{"compound": "trigonal NbFe₃Ba₃Si₂O₁₄", "space_group": "P321", "method": "r2SCAN+U", "bulk/shear modulus ratio": 2.31, "longitudinal acoustic velocity [km s⁻¹]": 5.51, "shear sound velocity [km s⁻¹]": 2.89, "mean sound velocity vm [km s⁻¹]": 3.23, "Debye temp. [K]": 394, "minimum lattice contribution to the thermal conductivity [W/m·K]": 1.1}
{"compound": "orthorhombic Ga₂BiSbO₈", "space_group": "Cmmm", "method": "DFT (r2SCAN)", "bulk/shear modulus ratio": 2.04, "longitudinal acoustic velocity [km s⁻¹]": 6.64, "shear sound velocity [km s⁻¹]": 3.61, "mean sound velocity vm [km s⁻¹]": 4.03, "Debye temp. [K]": 535, "minimum lattice contribution to the thermal conductivity [W/m·K]": 1.5}
{"compound": "Sc6C2O3N", "space_group": "C2/m", "method": "DFT (r2SCAN)", "remark": "metallic, and in good metals electrons carry most of the heat", "bulk/shear modulus ratio": 1.34, "longitudinal acoustic velocity [km s⁻¹]": 9.32, "shear sound velocity [km s⁻¹]": 5.70, "mean sound velocity vm [km s⁻¹]": 6.29, "Debye temp. [K]": 826, "minimum lattice contribution to the thermal conductivity [W/m·K]": 2.2}
{"compound": "Ba3Sr3Ca", "space_group": "P63/m", "method": "DFT (r2SCAN)", "remark": "metallic, and in good metals electrons carry most of the heat", "bulk/shear modulus ratio": 1.49, "longitudinal acoustic velocity [km s⁻¹]": 2.66, "shear sound velocity [km s⁻¹]": 1.58, "mean sound velocity vm [km s⁻¹]": 1.75, "Debye temp. [K]": 135, "minimum lattice contribution to the thermal conductivity [W/m·K]": 0.22}
{"compound": "monoclinic Cu₃Ag₂F₈", "space_group": "C2/m", "method": "DFT (r2SCAN)", "bulk/shear modulus ratio": 5.42, "longitudinal acoustic velocity [km s⁻¹]": 3.16, "shear sound velocity [km s⁻¹]": 1.22, "mean sound velocity vm [km s⁻¹]": 1.38, "Debye temp. [K]": 172, "minimum lattice contribution to the thermal conductivity [W/m·K]": 0.54}
{"compound": "monoclinic Zn₅Co₂Zr₄", "space_group": "P2/m", "method": "DFT (r2SCAN)", "remark": "metallic, and in good metals electrons carry most of the heat", "bulk/shear modulus ratio": 2.78, "longitudinal acoustic velocity [km s⁻¹]": 4.66, "shear sound velocity [km s⁻¹]": 2.30, "mean sound velocity vm [km s⁻¹]": 2.58, "Debye temp. [K]": 298, "minimum lattice contribution to the thermal conductivity [W/m·K]": 0.78}
{"compound": "orthorhombic Ga₂NiSc₂", "space_group": "Amm2", "method": "DFT (r2SCAN)", "remark": "metallic, and in good metals electrons carry most of the heat", "bulk/shear modulus ratio": 1.89, "longitudinal acoustic velocity [km s⁻¹]": 5.33, "shear sound velocity [km s⁻¹]": 2.97, "mean sound velocity vm [km s⁻¹]": 3.30, "Debye temp. [K]": 382, "minimum lattice contribution to the thermal conductivity [W/m·K]": 0.95}
{"compound": "triclinic TiCr₇O₁₂", "space_group": "P1", "method": "r2SCAN+U", "bulk/shear modulus ratio": 2.11, "longitudinal acoustic velocity [km s⁻¹]": 8.55, "shear sound velocity [km s⁻¹]": 4.61, "mean sound velocity vm [km s⁻¹]": 5.14, "Debye temp. [K]": 715, "minimum lattice contribution to the thermal conductivity [W/m·K]": 2.2}
{"compound": "Sc3MgIr4", "space_group": "R-3m", "method": "DFT (r2SCAN)", "remark": "metallic, and in good metals electrons carry most of the heat", "bulk/shear modulus ratio": 2.13, "longitudinal acoustic velocity [km s⁻¹]": 4.86, "shear sound velocity [km s⁻¹]": 2.61, "mean sound velocity vm [km s⁻¹]": 2.91, "Debye temp. [K]": 344, "minimum lattice contribution to the thermal conductivity [W/m·K]": 0.88}
{"compound": "Ag5Au4", "space_group": "I4/mmm", "method": "DFT (r2SCAN)", "remark": "metallic, and in good metals electrons carry most of the heat", "bulk/shear modulus ratio": 4.51, "longitudinal acoustic velocity [km s⁻¹]": 3.38, "shear sound velocity [km s⁻¹]": 1.40, "mean sound velocity vm [km s⁻¹]": 1.58, "Debye temp. [K]": 182, "minimum lattice contribution to the thermal conductivity [W/m·K]": 0.51}
{"compound": "cubic AlNiBa", "space_group": "P2₁3", "method": "DFT (r2SCAN)", "remark": "metallic, and in good metals electrons carry most of the heat", "bulk/shear modulus ratio": 4.15, "longitudinal acoustic velocity [km s⁻¹]": 3.54, "shear sound velocity [km s⁻¹]": 1.51, "mean sound velocity vm [km s⁻¹]": 1.71, "Debye temp. [K]": 173, "minimum lattice contribution to the thermal conductivity [W/m·K]": 0.42}
{"compound": "orthorhombic OsYH₅", "space_group": "Cmcm", "method": "DFT (r2SCAN)", "bulk/shear modulus ratio": 1.79, "longitudinal acoustic velocity [km s⁻¹]": 4.58, "shear sound velocity [km s⁻¹]": 2.59, "mean sound velocity vm [km s⁻¹]": 2.88, "Debye temp. [K]": 417, "minimum lattice contribution to the thermal conductivity [W/m·K]": 1.3}
{"compound": "hexagonal Sc₁₀Ge₃Sb₃", "space_group": "P-62m", "method": "DFT (r2SCAN)", "remark": "metallic, and in good metals electrons carry most of the heat", "bulk/shear modulus ratio": 1.47, "longitudinal acoustic velocity [km s⁻¹]": 5.71, "shear sound velocity [km s⁻¹]": 3.41, "mean sound velocity vm [km s⁻¹]": 3.77, "Debye temp. [K]": 404, "minimum lattice contribution to the thermal conductivity [W/m·K]": 0.90}
{"compound": "orthorhombic LiB₆C", "space_group": "Amm2", "method": "DFT (r2SCAN)", "bulk/shear modulus ratio": 1.05, "longitudinal acoustic velocity [km s⁻¹]": 14.0, "shear sound velocity [km s⁻¹]": 9.10, "mean sound velocity vm [km s⁻¹]": 9.98, "Debye temp. [K]": 1523, "minimum lattice contribution to the thermal conductivity [W/m·K]": 4.7}
{"compound": "rhombohedral SnGe₆Se₈", "space_group": "R-3", "method": "r2SCAN+rVV10", "bulk/shear modulus ratio": 1.78, "longitudinal acoustic velocity [km s⁻¹]": 3.04, "shear sound velocity [km s⁻¹]": 1.72, "mean sound velocity vm [km s⁻¹]": 1.92, "Debye temp. [K]": 193, "minimum lattice contribution to the thermal conductivity [W/m·K]": 0.41}
{"compound": "tetragonal Zn₂AuCa₃", "space_group": "P4/mmm", "method": "DFT (r2SCAN)", "remark": "metallic, and in good metals electrons carry most of the heat", "bulk/shear modulus ratio": 1.96, "longitudinal acoustic velocity [km s⁻¹]": 3.70, "shear sound velocity [km s⁻¹]": 2.04, "mean sound velocity vm [km s⁻¹]": 2.28, "Debye temp. [K]": 235, "minimum lattice contribution to the thermal conductivity [W/m·K]": 0.52}
{"compound": "monoclinic TaInCa₂O₆", "space_group": "P2₁/c", "method": "DFT (r2SCAN)", "bulk/shear modulus ratio": 1.95, "longitudinal acoustic velocity [km s⁻¹]": 6.65, "shear sound velocity [km s⁻¹]": 3.67, "mean sound velocity vm [km s⁻¹]": 4.09, "Debye temp. [K]": 525, "minimum lattice contribution to the thermal conductivity [W/m·K]": 1.4}
{"compound": "cubic Pt₇Mg₄Si₆", "space_group": "Im-3m", "method": "DFT (r2SCAN)", "remark": "metallic, and in good metals electrons carry most of the heat", "bulk/shear modulus ratio": 1.85, "longitudinal acoustic velocity [km s⁻¹]": 5.16, "shear sound velocity [km s⁻¹]": 2.89, "mean sound velocity vm [km s⁻¹]": 3.22, "Debye temp. [K]": 386, "minimum lattice contribution to the thermal conductivity [W/m·K]": 0.99}
{"compound": "tetragonal NbTaLi₂O₆", "space_group": "P4mm", "method": "DFT (r2SCAN)", "bulk/shear modulus ratio": 1.97, "longitudinal acoustic velocity [km s⁻¹]": 6.64, "shear sound velocity [km s⁻¹]": 3.65, "mean sound velocity vm [km s⁻¹]": 4.07, "Debye temp. [K]": 524, "minimum lattice contribution to the thermal conductivity [W/m·K]": 1.4}
{"compound": "orthorhombic InSbTe₃", "space_group": "Pnma", "method": "r2SCAN+rVV10", "bulk/shear modulus ratio": 1.90, "longitudinal acoustic velocity [km s⁻¹]": 2.28, "shear sound velocity [km s⁻¹]": 1.27, "mean sound velocity vm [km s⁻¹]": 1.41, "Debye temp. [K]": 129, "minimum lattice contribution to the thermal conductivity [W/m·K]": 0.25}
{"compound": "monoclinic samarium molybdate", "method": "DFT (r2SCAN)", "bulk/shear modulus ratio": 4.37, "longitudinal acoustic velocity [km s⁻¹]": 4.25, "shear sound velocity [km s⁻¹]": 1.78, "mean sound velocity vm [km s⁻¹]": 2.01, "Debye temp. [K]": 249, "minimum lattice contribution to the thermal conductivity [W/m·K]": 0.75}
{"compound": "tetragonal RhTi₂Si₂", "space_group": "P4/mbm", "method": "DFT (r2SCAN)", "remark": "metallic, and in good metals electrons carry most of the heat", "bulk/shear modulus ratio": 1.50, "longitudinal acoustic velocity [km s⁻¹]": 7.69, "shear sound velocity [km s⁻¹]": 4.57, "mean sound velocity vm [km s⁻¹]": 5.06, "Debye temp. [K]": 617, "minimum lattice contribution to the thermal conductivity [W/m·K]": 1.6}
{"compound": "hexagonal SnAuPr", "space_group": "P6₃/mmc", "method": "DFT (r2SCAN)", "remark": "metallic, and in good metals electrons carry most of the heat", "bulk/shear modulus ratio": 2.19, "longitudinal acoustic velocity [km s⁻¹]": 3.60, "shear sound velocity [km s⁻¹]": 1.92, "mean sound velocity vm [km s⁻¹]": 2.14, "Debye temp. [K]": 215, "minimum lattice contribution to the thermal conductivity [W/m·K]": 0.47}
{"compound": "cubic GaAg₂Mg", "space_group": "Fm-3m", "method": "DFT (r2SCAN)", "remark": "metallic, and in good metals electrons carry most of the heat", "bulk/shear modulus ratio": 3.39, "longitudinal acoustic velocity [km s⁻¹]": 3.94, "shear sound velocity [km s⁻¹]": 1.81, "mean sound velocity vm [km s⁻¹]": 2.04, "Debye temp. [K]": 236, "minimum lattice contribution to the thermal conductivity [W/m·K]": 0.64}